Calculated properties

r²SCAN+rVV10 run on cubic BaCaAgBi [#216] finished: vibrational entropy at 50 K = 49.6 J/(mol K), vibrational entropy at 100 K = 103.6 J/(mol K), vibrational entropy at 200 K = 168.4 J/(mol K), vibrational entropy at 298 K = 207.2 J/(mol K), vibrational entropy at 600 K = 276.4 J/(mol K), vibrational entropy at 1000 K = 327.2 J/(mol K)